Compound & Space group & Theory & Remark & Result \\
\hline
Zr₃CaN₄ & I4/mmm & r2SCAN+rVV10 & - & total magnetic moment per formula unit 0.00 μ_B \\
Ru₃SnBa₄O₁₂ & R-3m & r2SCAN meta-GGA & the magnetic order is undecided & magnetic moment per formula unit 0.00 μB \\
Ga₆CuCa & P4/mmm & r2SCAN+rVV10 & - & net moment 0.00 μB/formula unit \\
GaNpU & P-1 & r2SCAN meta-GGA & - & net magnetic moment 0.00 μB per formula unit \\